DFT results

compound, space group, case, method, remark, result
CaIn2O4, Pnma, at 300 K, r2SCAN, -, median velocity of phonons carrying heat along the best-conducting direction 2.3 km/s; median heat-carrier lifetime in the most thermally conductive direction 2.6 ps
GaZnLuO4, #91, -, HSE06, -, computed bandgap 4.33 eV
Sn3HgSbP, #11, anion: P, r2SCAN+rVV10, -, reaction energy for hydrolysis to PH3 -0.45 eV per H₂O
Sn3AlIr4Y2, #115, -, r2SCAN, -, computed band gap with SOC 0.00 eV
Ba2P2TeO9, #2, "(011) slab, outermost layer O, subsurface O and Te", r2SCAN, -, specific surface energy 0.38 J m-2
Cd6Se2TeS3, #1, -, r2SCAN, -, E_f -0.75 eV/atom
Ga3NbHf4, #140, -, r2SCAN, -, electric field gradient Vzz at Hf -5.28 ×10²¹ V/m²; Hf quadrupolar asymmetry parameter ηQ 0.40; magnitude of CQ(Hf) 431 MHz; highest zero-field quadrupole resonance frequency of the Hf nuclei 90.8 MHz; electric field gradient Vzz at Nb 7.86 ×10²¹ V/m²; Nb quadrupolar asymmetry parameter ηQ 0.00
Fe5Pt6Al, Cmmm, -, r2SCAN, -, ρλ figure of merit along the worst transport axis 14.4 ×10⁻¹⁶ Ω m²; spin polarization of the current 64 %
Sc2Te3, R-3, at 600 K, r2SCAN+rVV10, -, κL along a 1.9 W/mK; κL along b 1.9 W/mK; lattice thermal conductivity κl in the c direction 1.5 W/mK
half-Heusler IrTiAs, -, -, r2SCAN, -, magnetic moment per atom 0.00 μ_B/atom
AuZnCsS2, #67, -, r2SCAN+rVV10, -, minimum Au–S interatomic distance 2.33 Å; minimum Zn–S interatomic distance 2.37 Å; minimum Cs–S interatomic distance 3.56 Å
YRhGa4, Pmma, -, r2SCAN, -, average Bader charge of Y 1.62 e; average Bader charge of Rh -1.16 e; average Bader charge of Ga -0.11 e
C10H12N2O2, #2, -, r2SCAN+rVV10, -, hole effective mass mh* at 15° to the [1−1−1] axis 1.5 m0; hole effective mass mh* at 24° to the [110] axis 10 m0; hole mass 25° off the a-axis 18 m0
YbBiBr6, R3, -, r2SCAN+rVV10 shifted to the HSE06 gap, -, computed absorption onset relative to the band gap 0.01 eV; direct absorption onset at α = 10 μm⁻¹ 2.24 eV; α_direct at λ = 589 nm 0.00 per μm; ideal solar cell efficiency for a 0.5 μm thick absorber with direct absorption only 16.6 %
Ta7BiO19, #188, -, r2SCAN with HSE06 band edges, only lower bounds, p-type pinning energy E_pin(p) − E_VBM 1.61 eV
PtAgAsS2, #36, -, HSE06+SOC, -, relaxation-time-normalized electrical conductivity of the undoped crystal at 600 K 0.0062 ×10¹⁸ per Ω m s; relaxation-time-normalized electrical conductivity of the undoped crystal at 900 K 0.11 ×10¹⁸ per Ω m s